Computed values

Within DFT-r2SCAN, GeSi2O6 (P32) is found to have a volume of the unit cell (Z = 3) of 349.1 Å³ and a volume per atom of 12.93 Å³.

BiNbSb2Te6 (C2/m) was studied in r2SCAN+rVV10, where its volume of the unit cell equals 1311 Å³ and its number of formula units Z equals 4.

Within DFT-r2SCAN, In4Bi3SbS12 (Pm) is found to have a volume of the unit cell (20 atoms) of 490.9 Å³ and a volume per atom of 24.54 Å³.

Within DFT-r2SCAN, Nd2Co2Al (Immm) is found to have a volume of the unit cell (Z = 2) of 205.1 Å³.

Na5Ru2P2 (I4/mmm) was studied in DFT-r2SCAN, where its volume of the unit cell (18 atoms) equals 443.7 Å³ and its volume per atom equals 24.65 Å³.

B1 ScN was studied in AM05, where its volume of the unit cell (Z = 4) equals 89.57 Å³ and its volume per atom equals 11.20 Å³.

Within MACE-MPA-0 (machine-learned potential), tetragonal Ba₂PbHfO₆ (P4/mmm) is found to have a volume of the unit cell (10 atoms) of 155.9 Å³.

Within DFT-PBEsol, monoclinic AsSeI (P2₁/c) is found to have a volume of the unit cell of 358.8 Å³ and a number of formula units Z of 4.

IrO2 (P42/mnm) was studied in DFT-PBE, where its volume of the unit cell (6 atoms) equals 65.22 Å³.

trigonal Zr₂PoO₆ (P3̄1m) was studied in DFT-r2SCAN, where its volume of the unit cell equals 122.0 Å³ and its number of atoms in the cell equals 9.

Within OFR2, TaNi2 (Fd-3m) is found to have a volume of the unit cell (Z = 8) of 300.0 Å³.

orthorhombic Ba₄RuO₅ (Immm) was studied in SCAN, where its volume of the unit cell equals 381.2 Å³ and its number of formula units Z equals 2.

triclinic Na₃ScCl₆ (P1) was studied in r2SCAN+rVV10, where its volume of the unit cell equals 735.6 Å³ and its number of atoms in the cell equals 30.

tetragonal HfTa₃NbC₅ (I4mm) was studied in DFT-PBEsol, where its volume of the unit cell (20 atoms) equals 223.8 Å³.

Within r2SCAN+rVV10, monoclinic Ag₂NiO₂ (C2/m) is found to have a volume of the unit cell (Z = 2) of 117.6 Å³.

CaCu3Ge2 (C2/m) was studied in DFT-r2SCAN, where its volume of the unit cell (24 atoms) equals 397.4 Å³.

Pd3Pt5 (Amm2) was studied in DFT-HSE06, where its volume of the unit cell equals 241.3 Å³ and its number of atoms in the cell equals 16.

hexagonal Ta₂AlB (P6₃/mmc) was studied in PET-OMat-S (machine-learned potential), where its volume of the unit cell (8 atoms) equals 122.2 Å³.

trigonal Sc₄Sb₂SiP (P3̄m1) was studied in DFT-PBEsol, where its volume of the unit cell equals 172.0 Å³ and its number of atoms in the cell equals 8.

Within r2SCAN+rVV10, orthorhombic CrSCl (Pmmn) is found to have a volume of the unit cell of 119.6 Å³ and a number of atoms in the cell of 6.

Within r2SCAN+D4, monoclinic Hg₃Br₂ (C2/m) is found to have a volume of the unit cell (10 atoms) of 305.1 Å³.

CaTiIrIn (F-43m) was studied in N12, where its volume of the unit cell equals 286.5 Å³ and its number of atoms in the cell equals 16.

Within r2SCAN+rVV10, hexagonal RbY₂Te₃ (P6₃/mmc) is found to have a volume of the unit cell of 412.2 Å³, a number of atoms in the cell of 12 and a volume per atom of 34.35 Å³.

hexagonal VAu₃ (P6₃/mmc) was studied in DFT-PBEsol (remark: not the ground state), where its volume of the unit cell equals 131.1 Å³ and its number of atoms in the cell equals 8.

tetragonal Fe₄Pd₄Pt₅ (I4/m) was studied in DFT-PBEsol, where its volume of the unit cell equals 364.0 Å³, its number of atoms in the cell equals 26 and its volume per atom equals 14.00 Å³.

Within r2SCAN+rVV10, Sb2Se2S (Pnma) is found to have a volume of the unit cell (20 atoms) of 528.8 Å³.

Within DFT-r2SCAN, trigonal BaMg₂Cl₆ (P3̄1m) is found to have a volume of the unit cell of 246.2 Å³ and a number of formula units Z of 1.

fcc Ag was studied in PET-MAD-S 1.6 (machine-learned potential), where its volume of the unit cell equals 69.85 Å³ and its number of atoms in the cell equals 4.

tetragonal Sr₂SnTiO₆ (P4/mmm) was studied in DFT-r2SCAN, where its volume of the unit cell (Z = 1) equals 127.4 Å³ and its volume per atom equals 12.74 Å³.

lacunar spinel V₄GaS₈ (F4̄3m) was studied in DFT-PBEsol, where its volume of the unit cell equals 869.8 Å³, its number of formula units Z equals 4 and its volume per atom equals 16.73 Å³.

orthorhombic TaTi₂Ni₆Al₃ (Immm) was studied in DFT-PBEsol, where its volume of the unit cell (24 atoms) equals 302.2 Å³ and its volume per atom equals 12.59 Å³.

tetragonal BaMn₃Co₈Ge₃As₂ (P4̄m2) was studied in DFT-r2SCAN, where its volume of the unit cell equals 248.4 Å³ and its number of formula units Z equals 1.